Formula	Space group	experiment	Method	Result
C18H34Ge4S2	P-1	-	HSE	calculated least direct gap 3.25 eV; calculated band gap with spin-orbit coupling 3.18 eV
2H-LiTaSe2	P63/mmc	-	HSE	calculated least direct gap 1.86 eV
CsRb3In2Br6	C2/m	-	HSE	calculated least direct gap 3.87 eV; calculated band gap with spin-orbit coupling 3.79 eV
Al3BN4	Cm	-	GW (G0W0@r2SCAN)	calculated least direct gap 5.96 eV; quasiparticle weight at valence top 0.80; quasiparticle weight at conduction bottom 0.83
GaMnCa2O5	Pnma	-	HSE	calculated least direct gap 0.75 eV
CrK4Br6	C2/c	-	r2SCAN+U+rVV10	calculated least direct gap 1.31 eV
PtS2	P-3m1	density = 7.66 g/cm³ (hexagonal, powder)	HSE06+D3	calculated least direct gap 1.42 eV; density 8.42 g/cm³; energy above competing phases -47 meV/atom
OsRb2O2Br4	I4/mmm	-	HSE	calculated least direct gap 2.88 eV; calculated band gap with spin-orbit coupling 2.88 eV; calculated least direct gap with spin-orbit coupling 2.88 eV